Simulation summary

- uranium dodecaboride (UB12) [Fm-3m]: DFT-r2SCAN cell volume 411.8 Å³, number of formula units Z 4
- uranium nitride chloride (UNCl) [P4/nmm]: MACE-MPA-0 (machine-learned potential) conventional cell volume 105.9 Å³, number of formula units Z 2, volume per atom 17.64 Å³
- SrCaTi2O6 [I-42m]: rigid-ion Morse (force field) unit-cell volume 234.1 Å³, number of formula units Z 2, volume per atom 11.70 Å³
- SiPN3 [P2_1]: DFT-r2SCAN cell volume 112.1 Å³, number of formula units Z 2
- Co2Ga2Ge [P-3m1]: r²SCAN+rVV10 conventional cell volume 65.80 Å³, number of atoms in the cell 5
- hcp elemental lead: MACE-MPA-0 (machine-learned potential) volume of the unit cell (2 atoms) 62.92 Å³
- CdHfPd2 [Fm-3m]: DFT-HSE06 cell volume (16 atoms) 278.9 Å³
- Zn8Se3Te5 [P3m1]: DFT-PBEsol cell volume 412.9 Å³, number of formula units Z 1, volume per atom 25.81 Å³